Simulation summary

A15 Nb3Ga [Pm-3n] by GGA-PBEsol -> unit cell volume 134.3 Å³, number of atoms in the cell 8
baddeleyite-type TiO2 [P2_1/c] by LDA -> unit cell volume 111.1 Å³, number of formula units Z 4
PtCrO2 [C2/m] by SevenNet-l3i5 (machine-learned potential) (remark: doubtful) -> conventional cell volume (Z = 2) 93.88 Å³, volume per atom 11.73 Å³
InGaS3 [R32] by GGA-PBEsol -> unit-cell volume (hexagonal axes) 597.5 Å³, number of formula units Z 6, volume per atom 19.92 Å³
RbF [F-43m] by LDA -> unit cell volume (Z = 4) 210.8 Å³
Pt5SnBi [I4/mmm] by r²SCAN -> unit cell volume 494.2 Å³, number of atoms in the cell 28
ZnTh(BO3)2 [I-42d] by r²SCAN -> unit cell volume (40 atoms) 461.6 Å³, volume per atom 11.54 Å³
KAu2O4 [I4_1/a] by GGA-PBE -> unit cell volume 453.6 Å³, number of atoms in the cell 28